Calculated properties

We ran LDA on YLa$_{2}$K$_{3}$Te$_{6}$ in C2/m, No. 12 and found that its unit-cell volume is 837.3 Å³ and its number of atoms in the cell is 24.

When K5AuAs2 in P63/mmc is calculated with PET-OMAD-S (machine-learned potential), the unit-cell volume (16 atoms) is 537.8 Å³ and the volume per atom is 33.61 Å³.

We ran PBEsol on LaGe$_{3}$ in R$\bar{3}$m, No. 166 and found that its unit-cell volume (hexagonal axes) is 757.4 Å³ and its number of atoms in the cell is 36.

When ferroelectric thiourea (CH$_{4}$N$_{2}$S) is calculated with PET-OMat-S+D3(BJ) (machine-learned potential), the unit-cell volume is 337.1 Å³ and the number of formula units Z is 4.

When Ga$_{3}$InP$_{2}$As$_{2}$ in Amm2, No. 38 is calculated with HSE06, the unit-cell volume is 367.3 Å³ and the number of formula units Z is 2.

We ran r2SCAN on Zn$_{2}$Au$_{4}$Mn$_{2}$Cs in C2/m, No. 12 and found that its unit-cell volume (18 atoms) is 398.5 Å³.

We ran r²SCAN+rVV10 on CoZn$_{3}$Te$_{5}$ in P2$_{1}$/c, No. 14 and found that its unit-cell volume (72 atoms) is 1927 Å³.

When CsGeAs$_{3}$O$_{6}$ in R3, No. 146 is calculated with r2SCAN, the unit-cell volume (hexagonal axes) is 755.0 Å³ and the number of formula units Z is 3.

We ran r2SCAN on Sc2SiSe in Cmcm and found that its unit-cell volume (Z = 4) is 306.7 Å³.

We ran PBEsol on BeGeCTe in I2$_{1}$2$_{1}$2$_{1}$, No. 24 and found that its unit-cell volume is 265.9 Å³ and its number of formula units Z is 4.

We ran r²SCAN+rVV10 on PtSnS$_{4}$ in P2/m, No. 10 and found that its unit-cell volume is 125.5 Å³ and its number of atoms in the cell is 6.

When RbCaSbCl6 in P312 is calculated with r2SCAN, the unit-cell volume is 306.9 Å³ and the number of formula units Z is 1.

When C11H4Cl2F3N5O3S4 in P-1 is calculated with r²SCAN+rVV10, the unit-cell volume (Z = 2) is 833.3 Å³.

When Cu10AlIn in P-62m is calculated with SCAN+rVV10, the unit-cell volume is 145.7 Å³ and the number of formula units Z is 1.

When Zn$_{2}$Mg$_{5}$O$_{7}$ in C2/m, No. 12 is calculated with PBE, the unit-cell volume is 273.2 Å³, the number of atoms in the cell is 28 and the volume per atom is 9.759 Å³.

When V$_{2}$ZrN in P4/nmm, No. 129 is calculated with PBEsol, the unit-cell volume (Z = 2) is 102.0 Å³ and the volume per atom is 12.75 Å³.

When Ti4In2C in I41/amd is calculated with r2SCAN, the unit-cell volume is 456.2 Å³ and the number of atoms in the cell is 28.

When ZnMg$_{2}$P$_{2}$ in P3m1, No. 156 is calculated with r2SCAN, the unit-cell volume (5 atoms) is 91.60 Å³.

When Al$_{4}$Te$_{4}$BrClI$_{2}$ in P1, No. 1 is calculated with HSE06+D3, the unit-cell volume (12 atoms) is 445.0 Å³.

We ran r2SCAN on Ga$_{2}$Pt$_{2}$MgSc in P$\bar{3}$m1, No. 164 and found that its unit-cell volume is 100.1 Å³ and its number of formula units Z is 1.

When Bi4GeTe4 in P-3m1 is calculated with r²SCAN+D4, the unit-cell volume (Z = 1) is 299.8 Å³.

We ran MACE-MPA-0 (machine-learned potential) on Ag$_{3}$PS$_{3}$ in R3c, No. 161 (remark: doubtful: it relaxed to a cell whose proportions differ from the given one's by over 8%) and found that its unit-cell volume (hexagonal axes, Z = 6) is 918.2 Å³.

When Ag12CuIn3 in P4/mmm is calculated with SOGGA, the unit-cell volume is 270.2 Å³ and the number of atoms in the cell is 16.

When ZrP2O6F2 in P-3m1 is calculated with HSE06+D3, the unit-cell volume (Z = 1) is 150.5 Å³ and the volume per atom is 13.68 Å³.

We ran r2SCAN on GeSb$_{2}$Se$_{4}$ in I$\bar{4}$m2, No. 119 and found that its unit-cell volume (14 atoms) is 365.3 Å³ and its volume per atom is 26.09 Å³.

We ran MACE-MPA-0 (machine-learned potential) on Ni$_{2}$CuY$_{6}$Mg$_{3}$ in Cmmm, No. 65 and found that its unit-cell volume is 570.6 Å³ and its number of formula units Z is 2.

We ran r²SCAN+U on Co$_{3}$Ni$_{5}$O$_{10}$ in Cm, No. 8 and found that its unit-cell volume is 353.9 Å³ and its number of atoms in the cell is 36.

We ran PBEsol on CoNiTa$_{4}$ in I422, No. 97 and found that its unit-cell volume (Z = 2) is 181.6 Å³.

When MnFe11Pt4Pd2Ni2 in I4mm is calculated with PBEsol, the unit-cell volume (Z = 2) is 496.0 Å³.

We ran r²SCAN+rVV10 on LiAsI$_{4}$ in C2/c, No. 15 and found that its unit-cell volume (Z = 4) is 819.4 Å³.

We ran PET-OMAD-S (machine-learned potential) on B2 AgCd and found that its unit-cell volume (Z = 1) is 36.20 Å³.

When Pb$_{3}$K in R$\bar{3}$m, No. 166 is calculated with PET-OMAD-S (machine-learned potential), the unit-cell volume (hexagonal axes) is 1157 Å³, the number of atoms in the cell is 36 and the volume per atom is 32.14 Å³.